Formula	Symmetry	Functional	Result
NbVC	No. 10	PET-OMat-S (machine-learned potential)	unit-cell volume (6 atoms) 75.76 Å³; volume per atom 12.63 Å³
Pd₂Te₃	No. 164	PBEsol	unit cell volume 227.2 Å³; number of atoms in the cell 10
Cu₄NiRh₅	No. 156	HSE06	unit cell volume 128.0 Å³; number of formula units Z 1; volume per atom 12.80 Å³
Zn₆Te₅S	No. 157	Stillinger-Weber (force field)	unit cell volume 321.1 Å³; number of formula units Z 1
Cd₄Te₃Se	No. 186	bond-order (force field)	unit-cell volume 517.2 Å³; number of formula units Z 2
WTa₂N₃	No. 8	BEEF-vdW	unit cell volume (12 atoms) 129.3 Å³
FeAsO4	Pbcn	r²SCAN+U	unit cell volume (24 atoms) 237.4 Å³
Sn₂ZrS₃Se₃	No. 8	rev-vdW-DF2	volume of the unit cell (Z = 2) 446.5 Å³
β-CaGe₂	-	r²SCAN	unit cell volume (hexagonal axes) 420.8 Å³; number of atoms in the cell 18
Si₃CGe₂	No. 156	SevenNet-l3i5 (machine-learned potential)	cell volume V 105.4 Å³; number of formula units Z 1; volume per atom 17.56 Å³
α-alane (AlH₃)	-	r²SCAN	unit cell volume (hexagonal axes) 199.9 Å³; number of formula units Z 6
Co₂TiZr₂Si₃	No. 36	MACE-MPA-0 (machine-learned potential)	volume of the unit cell (32 atoms) 476.9 Å³
hexagonal NiSe	-	vdW-DF-cx	conventional cell volume 61.59 Å³; number of atoms in the cell 4; volume per atom 15.40 Å³
rock-salt ScS	No. 225	AM05	unit cell volume (Z = 4) 136.5 Å³
rock-salt GeS	Fm-3m	PBEsol	cell volume 151.4 Å³; number of atoms in the cell 8; volume per atom 18.93 Å³
V2MoPd	P4/mmm	PET-MAD-S 1.6 (machine-learned potential)	cell volume 57.17 Å³; number of formula units Z 1
Cu₂AgPd₃	No. 164	EAM (force field)	unit-cell volume (6 atoms) 85.89 Å³
TiW₂	No. 63	r²SCAN	conventional cell volume 190.9 Å³; number of atoms in the cell 12
MnCr2V3O6(OH)6	P1	r²SCAN	unit-cell volume (Z = 1) 196.3 Å³; volume per atom 8.180 Å³
CoZn₃Ca₈Si₈O₂₈	No. 81	r²SCAN+U	cell volume V 610.1 Å³; number of formula units Z 1
alpha-Bi₂O₃	-	PBE	unit cell volume 346.6 Å³; number of formula units Z 4
NiCu	P-6m2	PBEsol	cell volume V 21.53 Å³; number of formula units Z 1
NaYO₂	No. 194	MACE-MPA-0 (machine-learned potential)	conventional cell volume (8 atoms) 139.0 Å³
scheelite VScO₄	-	HSE06	cell volume V (24 atoms) 249.1 Å³
AlIn₃N₂P₂	No. 8	PBEsol	unit cell volume 301.4 Å³; number of formula units Z 2
MgCa₂Sb₂	No. 62	r²SCAN+rVV10	cell volume V 588.2 Å³; number of formula units Z 4; volume per atom 29.41 Å³
Bi₂Ni₂SrBa₃O₁₂	No. 115	r²SCAN	cell volume 268.9 Å³; number of formula units Z 1
LiCl	No. 186	PBEsol	unit cell volume 81.97 Å³; number of formula units Z 2
Cs₄TeHI	No. 107	r²SCAN	unit cell volume 671.5 Å³; number of atoms in the cell 14
L12 Fe₃Pt	-	PBE	volume of the conventional unit cell 52.01 Å³; number of formula units Z 1
Cs2Al2SO3	R-3m	LAK	unit cell volume (hexagonal axes, Z = 3) 492.8 Å³
Cu₄AsTe₃	No. 25	r²SCAN	conventional cell volume (Z = 1) 178.0 Å³